DFT results

Crystal & Symmetry & System & Functional & Remark & Result \\
\hline
Cr10 Re1 W1 & C2/m & - & PBEsol+DMFT & - & largest persistent d-electron local moment in the paramagnet 0.250 Bohr magnetons; largest instantaneous d-shell magnetic moment 2.068 Bohr magnetons; mass enhancement m*/m 1.302 \\
Co2AgAl2 & R3m & - & PBEsol+DMFT & - & largest persistent d-electron local moment in the paramagnet 0.707 Bohr magnetons; largest instantaneous d-shell magnetic moment 1.550 Bohr magnetons \\
Rb2NiBr5 & I4mm & - & PBEsol+DMFT & - & largest persistent d-electron local moment in the paramagnet 1.083 Bohr magnetons; largest instantaneous d-shell magnetic moment 1.433 Bohr magnetons \\
PdPt4Ni3 & I4/mmm & +1% biaxial strain in the (110) plane & PBEsol+DMFT & - & largest persistent d-electron local moment in the paramagnet 0.422 Bohr magnetons; largest instantaneous d-shell magnetic moment 1.074 Bohr magnetons; mass enhancement m*/m 1.592 \\
C1 N2 V1 Zr2 & P3m1 & - & PBEsol+DMFT & - & largest persistent d-electron local moment in the paramagnet 0.361 Bohr magnetons; largest instantaneous d-shell magnetic moment 1.830 Bohr magnetons \\
Co2 Ge1 S4 & I-42m & - & PBEsol+DMFT & - & largest persistent d-electron local moment in the paramagnet 2.735 Bohr magnetons; largest instantaneous d-shell magnetic moment 2.794 Bohr magnetons \\
Fe1 O3 Sb1 & R3c & - & PBEsol+DMFT & not the ground state & largest persistent d-electron local moment in the paramagnet 4.708 Bohr magnetons; largest instantaneous d-shell magnetic moment 4.734 Bohr magnetons \\
Zr2Ta2MoC5 & Cm & P substituting for C (next to 6 Ta), 1 in 15 & PBEsol+DMFT & - & largest persistent d-electron local moment in the paramagnet 0.174 Bohr magnetons; largest instantaneous d-shell magnetic moment 1.754 Bohr magnetons \\
As1 Ca2 Ni3 & R-3m & cell parameters taken from Ca2Rh3As & PBEsol+DMFT & - & largest persistent d-electron local moment in the paramagnet 0.081 Bohr magnetons; largest instantaneous d-shell magnetic moment 0.944 Bohr magnetons; mass enhancement m*/m 1.291 \\
Ca2 N2 Ni1 & C2/m & - & PBEsol+DMFT & - & largest persistent d-electron local moment in the paramagnet 0.052 Bohr magnetons; largest instantaneous d-shell magnetic moment 1.042 Bohr magnetons \\
Al4 Co1 Mn1 & P4/mmm & - & PBEsol+DMFT & - & largest persistent d-electron local moment in the paramagnet 0.882 Bohr magnetons; largest instantaneous d-shell magnetic moment 2.002 Bohr magnetons; mass enhancement m*/m 1.939 \\
Cu1 Ga1 Mn1 & P63/mmc & - & PBEsol+DMFT & - & largest persistent d-electron local moment in the paramagnet 3.285 Bohr magnetons; largest instantaneous d-shell magnetic moment 3.487 Bohr magnetons \\
ilmenite-type MnIrO3 & - & - & PBEsol+DMFT & not the ground state & largest persistent d-electron local moment in the paramagnet 4.629 Bohr magnetons; largest instantaneous d-shell magnetic moment 4.674 Bohr magnetons \\
Al1 Co2 (100) & Cmmm & slab thickness = 4.0 Å & PBEsol+DMFT & - & largest persistent d-electron local moment in the paramagnet 1.344 Bohr magnetons; largest instantaneous d-shell magnetic moment 1.783 Bohr magnetons; mass enhancement m*/m 2.845 \\
L12 MnNi3 & Pm-3m & +1% uniaxial strain along [110] & PBEsol+DMFT & - & largest persistent d-electron local moment in the paramagnet 3.446 Bohr magnetons; largest instantaneous d-shell magnetic moment 3.626 Bohr magnetons \\
O8 Sc1 Ta2 V1 & P2 & - & PBEsol+DMFT & - & largest persistent d-electron local moment in the paramagnet 1.948 Bohr magnetons; largest instantaneous d-shell magnetic moment 2.141 Bohr magnetons \\
S3 Se1 V3 & Cm & - & PBEsol+DMFT & - & largest persistent d-electron local moment in the paramagnet 2.244 Bohr magnetons; largest instantaneous d-shell magnetic moment 2.608 Bohr magnetons \\
Cr1 Ga4 Ti4 W1 & P4/m & - & PBEsol+DMFT & - & largest persistent d-electron local moment in the paramagnet 3.511 Bohr magnetons; largest instantaneous d-shell magnetic moment 3.760 Bohr magnetons \\
MnAl & P4/mmm & In substituting for Al, 1 in 16 & PBEsol+DMFT & - & largest persistent d-electron local moment in the paramagnet 2.343 Bohr magnetons; largest instantaneous d-shell magnetic moment 2.814 Bohr magnetons \\
Ba3 Nb2 Ni1 O9 & P-3m1 & - & PBEsol+DMFT & - & largest persistent d-electron local moment in the paramagnet 1.868 Bohr magnetons; largest instantaneous d-shell magnetic moment 1.910 Bohr magnetons \\
Ag1 Co3 Nb1 Ni1 & R3m & -0.75% (0001) biaxial strain & PBEsol+DMFT & - & largest persistent d-electron local moment in the paramagnet 0.533 Bohr magnetons; largest instantaneous d-shell magnetic moment 1.767 Bohr magnetons; mass enhancement m*/m 1.894 \\
CoAl & P6/mmm & - & PBEsol+DMFT & - & largest persistent d-electron local moment in the paramagnet 0.514 Bohr magnetons; largest instantaneous d-shell magnetic moment 1.440 Bohr magnetons; mass enhancement m*/m 1.825 \\
Co2 Ge2 La1 & I4/mmm & - & PBEsol+DMFT & - & largest persistent d-electron local moment in the paramagnet 0.293 Bohr magnetons; largest instantaneous d-shell magnetic moment 1.441 Bohr magnetons; mass enhancement m*/m 1.412 \\
natrochalcite-type NaH3Co2Mo2O10 & - & copper replacing cobalt (Cu_Co), sublattice concentration 1/4 & PBEsol+DMFT & - & largest persistent d-electron local moment in the paramagnet 2.840 Bohr magnetons; largest instantaneous d-shell magnetic moment 2.871 Bohr magnetons \\
PtCo3B2 & Fmm2 & - & PBEsol+DMFT & - & largest persistent d-electron local moment in the paramagnet 0.566 Bohr magnetons; largest instantaneous d-shell magnetic moment 1.532 Bohr magnetons; mass enhancement m*/m 1.927 \\
MgCrGaS4 & Imma & neutral Mg vacancy, 28-atom cell & PBEsol+DMFT & - & largest persistent d-electron local moment in the paramagnet 3.047 Bohr magnetons; largest instantaneous d-shell magnetic moment 3.288 Bohr magnetons \\
N1 Ni1 Si1 Y1 & P4/nmm & - & PBEsol+DMFT & - & largest persistent d-electron local moment in the paramagnet 0.060 Bohr magnetons; largest instantaneous d-shell magnetic moment 0.978 Bohr magnetons; mass enhancement m*/m 1.130 \\
Ag1 Ni1 Pd6 & P4/mmm & +1% axial strain in the [001] direction & PBEsol+DMFT & - & largest persistent d-electron local moment in the paramagnet 0.863 Bohr magnetons; largest instantaneous d-shell magnetic moment 1.049 Bohr magnetons \\
Co1 Fe1 Ni1 Pd1 (110) & P4mm & slab thickness = 3.6 Å & PBEsol+DMFT & - & largest persistent d-electron local moment in the paramagnet 2.831 Bohr magnetons; largest instantaneous d-shell magnetic moment 2.956 Bohr magnetons \\
Ba3 Fe1 Mn2 O9 & P3m1 & biaxially strained by +1.5% in the (0001) plane, cell otherwise fixed & PBEsol+DMFT & - & largest persistent d-electron local moment in the paramagnet 3.872 Bohr magnetons; largest instantaneous d-shell magnetic moment 4.015 Bohr magnetons \\
Al5 Fe4 Ir1 & P4/mmm & - & PBEsol+DMFT & - & largest persistent d-electron local moment in the paramagnet 0.610 Bohr magnetons; largest instantaneous d-shell magnetic moment 1.732 Bohr magnetons; mass enhancement m*/m 1.662 \\
Ir1 Ru1 Si2 Y1 & I-4m2 & - & PBEsol+DMFT & - & largest persistent d-electron local moment in the paramagnet 0.054 Bohr magnetons; largest instantaneous d-shell magnetic moment 1.410 Bohr magnetons; mass enhancement m*/m 1.036 \\